HSE gives an O-site vacancy (VO) in NaO8Ta3 (Ibam) (16k site at (0.19, 0.36, 0.3)) (remark: further charges may be stable) a (2+/1+) charge transition level above the VBM of 3.69 eV and a (2+/1+) charge transition level below the CBM of 0.54 eV.
HSE gives P at the Si position complexed with vanadium at the Si position in 4H-silicon carbide a (2+/1+) charge transition level above the VBM of 0.54 eV, a (2+/1+) charge transition level below the CBM of 2.60 eV, a (1+/0) charge transition level above the VBM of 1.51 eV and a donor ionization energy (1+/0) of 1.63 eV.
HSE gives N vacancy in C6H3N2SBr (P-1) (site 2i at 0.31 0.73 0.94) an acceptor ionization energy (0/1−) of 2.66 eV and a (0/1−) charge transition level below the CBM of 0.58 eV.
HSE predicts that Ga at the Ti position (GaTi) in Br9RbTi2 (P2/c) has an acceptor ionization energy (0/1−) of 1.04 eV and a (0/1−) charge transition level below the CBM of 1.65 eV.
HSE predicts that Y at the Hf position complexed with Y at the Hf position (YHf–YHf) in hafnium oxide (Pca21) (remark: the host may rearrange around Y_Hf–Y_Hf(+1)) has a (1+/0) charge transition level above the VBM of 0.50 eV and a donor ionization energy (1+/0) of 5.58 eV.
r²SCAN predicts that P at the Si position (PSi) in a-SiO2 (site average) (remark: the same calculation in HSE06 failed its lab check; a learned potential made the glass) has a (1+/0) charge transition level above the VBM of 4.83 eV, an acceptor ionization energy (0/1−) of 4.23 eV and a (1+/1−) charge transition level above the VBM of 4.53 eV.
r2SCAN with HSE06 band edges gives Pm at the Cu position (PmCu) in BCuSe2 (Pna21) (remark: 4f levels left out) a (2+/1+) charge transition level above the VBM of 1.17 eV, a (2+/1+) charge transition level below the CBM of 1.44 eV, a (1+/0) charge transition level above the VBM of 1.49 eV and a donor ionization energy (1+/0) of 1.11 eV.
HSE gives Se at the Br position (SeBr) in BrMoNdO4 (P-1) (crystallographic site 2i, (x, y, z) = (0.24, 0.03, 0.48)) (remark: 4f levels left out) a (2+/1+) charge transition level above the VBM of 0.30 eV, a (2+/1+) charge transition level below the CBM of 2.77 eV, a (1+/0) charge transition level above the VBM of 1.70 eV, a donor ionization energy (1+/0) of 1.37 eV, an acceptor ionization energy (0/1−) of 1.93 eV and a (0/1−) charge transition level below the CBM of 1.13 eV.